Computed values

[hybrid DFT (HSE06)] K2Pb2Ge2O7 (P-3), neutral O vacancy (2-fold site), 26-atom cell, from the pure elements: defect formation energy = 3.68 eV
[DFT (r2SCAN)] orthorhombic Ca2AlF7 (No. 62), neutral aluminum vacancy, Al-rich: defect formation energy = 17.84 eV
[MACE-MPA-0 (machine-learned potential)] triclinic In7PAs4Sb2 (No. 1), neutral arsenic-on-indium antisite (site 4 of 7), 28-atom cell, from the pure elements: defect formation energy = 1.28 eV
[DFT (r2SCAN)] monoclinic Ir2Ga (No. 10), neutral iridium vacancy, Ir-rich: defect formation energy = 0.87 eV
[r2SCAN+rVV10] rhombohedral Pb7S6Se (No. 148), neutral lead vacancy (next to 6 S), 28-atom cell, from the pure elements (remark: doubtful): defect formation energy = 2.25 eV
[r2SCAN+rVV10] trigonal barium manganese niobate (No. 164), neutral niobium vacancy, 30-atom cell, from the pure elements: defect formation energy = 8.88 eV
[DFT (PBEsol)] orthorhombic Ba4Au3Al (No. 25), neutral oxygen at an interstitial site, 32-atom cell, from the pure elements: defect formation energy = -4.83 eV
[SevenNet-0 (machine-learned potential)] VPdS2 (P-6m2), neutral S-on-Pd antisite, 36-atom cell, from the pure elements: defect formation energy = 0.45 eV